DFT results

InZn₂Sr₃ [Cmmm, no. 65]
functional: DFT (r2SCAN)
formation enthalpy: -0.29 eV per atom